crystal  space group  method  remark  largest eigenvalue of the HSE06 hole effective mass tensor [mₑ]
BeCN2  Amm2  HSE06 hybrid DFT  or more  50